Cs2TlScCl6 (P4/mmm) | PET-OMAD-S (machine-learned potential) (remark: without LO-TO splitting) | highest zone-center phonon frequency: 371 cm-1
WMnFeAl (F-43m, #216), ε_biax = +1% in the (001) plane | SevenNet-0 (machine-learned potential) (remark: without LO-TO splitting) | highest zone-center phonon frequency: 338 cm-1
CaNiOTe (P2_1/m, #11) | r2SCAN meta-GGA (remark: has imaginary modes; without LO-TO splitting) | highest zone-center phonon frequency: 479 cm-1
Be3CdSeTe3 (R3m, #160) | GFN1-xTB (tight binding) (remark: without LO-TO splitting) | highest zone-center phonon frequency: 619 cm-1
CaTiTeO6 (P-31c, #163) | r2SCAN meta-GGA (remark: without LO-TO splitting) | highest zone-center phonon frequency: 718 cm-1
Ti3Sn (Pm-3m, #221), +1% uniaxial strain parallel to [111] | PET-MAD-S 1.6 (machine-learned potential) (remark: without LO-TO splitting) | highest zone-center phonon frequency: 254 cm-1
ZrGe2CuN (P4/mmm) | r2SCAN meta-GGA (remark: without LO-TO splitting) | highest zone-center phonon frequency: 578 cm-1
SrAu2Ga (R-3m) | HSE06 hybrid DFT (remark: without LO-TO splitting) | highest zone-center phonon frequency: 162 cm-1
Y(SeO3)2 (P2_1/c, #14) | r2SCAN meta-GGA (remark: without LO-TO splitting) | highest zone-center phonon frequency: 845 cm-1
Mg2BN2I (C2/c, #15) | PBEsol+SOC (remark: without LO-TO splitting) | highest zone-center phonon frequency: 1694 cm-1
Li2OsCl6 (R-3, #148) | rVV10 (remark: without LO-TO splitting) | highest zone-center phonon frequency: 326 cm-1
C4H7N8NaO3 (P-1, #2) | r²SCAN+rVV10 (remark: without LO-TO splitting) | highest zone-center phonon frequency: 3767 cm-1
Si3As4 (P-43m, #215), -4.5% strain along [111], no Poisson relaxation | PET-MAD-S 1.6 (machine-learned potential) (remark: without LO-TO splitting) | highest zone-center phonon frequency: 452 cm-1
NbMoSnC (P-3m1, #164) | GGA-PBEsol (remark: without LO-TO splitting) | highest zone-center phonon frequency: 657 cm-1
RbCs2P (Fm-3m, #225) | GGA-PBEsol (remark: without LO-TO splitting) | highest zone-center phonon frequency: 111 cm-1
Ba2CaB6O12 (R-3) | r2SCAN meta-GGA (remark: without LO-TO splitting) | highest zone-center phonon frequency: 1538 cm-1
SnGe2SiS8 (P-4, #81) | MACE-MPA-0 (machine-learned potential) (remark: without LO-TO splitting) | highest zone-center phonon frequency: 465 cm-1
Na2NbVS4 (P-6m2, #187) | GGA-PBEsol (remark: without LO-TO splitting) | highest zone-center phonon frequency: 444 cm-1
HfW2O8 (P-3m1, #164), ε_biax = -0.8% in the (0001) plane | HSE06+D3 (remark: without LO-TO splitting) | highest zone-center phonon frequency: 1090 cm-1
Cu2AuPSe4 (I-42m) | r2SCAN meta-GGA (remark: has imaginary modes; without LO-TO splitting) | highest zone-center phonon frequency: 354 cm-1
La4Co2Zn2BC (I4/mmm, #139) | GGA-PBEsol (remark: without LO-TO splitting) | highest zone-center phonon frequency: 785 cm-1
CsNa2Bi (Fm-3m, #225) | GGA-PBEsol (remark: without LO-TO splitting) | highest zone-center phonon frequency: 117 cm-1
CaAl2O4 (P2_1/m, #11) | r²SCAN+rVV10 (remark: without LO-TO splitting) | highest zone-center phonon frequency: 767 cm-1
K3InBr4 (I4/mmm, #139) | DFT-LDA (remark: without LO-TO splitting) | highest zone-center phonon frequency: 140 cm-1